MgAgZn (P-6m2) by DFT-r2SCAN → abs. cross section per particle volume (small sphere in water, 400–700 nm) 11 μm²/μm³, abs. cross section per particle volume (small sphere in water, 700–1350 nm) 2.1 μm²/μm³
Ta2VRu5B2 (P4/mbm) by DFT-r2SCAN → nearest-neighbour bond length d(Ru–B) 2.17 Å, nearest-neighbour bond length d(V–Ru) 2.55 Å, nearest-neighbour bond length d(Ta–B) 2.62 Å
Sr2ZrSnO6 (P21/c) by DFT-r2SCAN → electron effective mass m* 0.57 m₀
CsBr2Cl4 (I-42d) by r2SCAN+rVV10 → ΔEf -0.77 eV per atom
InAlSbAs (P3m1), (11-20) slab, 8.6 Å film by DFT-HSE06 → mean distance to the closest neighbouring atom 2.539 Å, vertical distance between the film's topmost and bottommost nuclei 7.103 Å, separation of the closest pair of atoms 2.408 Å
LiZn2ScS4 (P-3m1) by r2SCANh → ΔEf -1.50 eV per atom
Ni2Ga2Si (P-3m1) by DFT-PBEsol → softest optical mode frequency at q = 0 (negative if unstable) 144.9 1/cm
Cd2ZnSe2S (Cmc21), (310) surface by DFT-r2SCAN → surface energy per unit area 0.37 J/m2
BaSr4Zn5 (P4/mmm) by DFT-r2SCAN (remark: metallic, and in good metals electrons carry most of the heat) → bulk/shear modulus ratio 1.47, longitudinal acoustic velocity 3.39 km/s, shear wave velocity 2.02 km/s, vm 2.24 km/s, Debye temperature TD 214 K, κ_min 0.43 W/mK
Sc2Pd3Cu2 (C2/m) by DFT-r2SCAN → Vzz(Sc) 1.57 ×10²¹ V/m², η of the EFG at Sc 0.09, magnitude of CQ(Sc) 8.34 MHz, highest Sc NQR frequency 1.78 MHz, Vzz(Cu) -1.33 ×10²¹ V/m², η of the EFG at Cu 0.53
Sr4Ir4AlSnSi2 (I4mm) by LAK → ΔEf -0.68 eV per atom
ZrNb3C4 (Pm-3m) by SevenNet-0 (machine-learned potential) → volume per atom 11.8 Å³/atom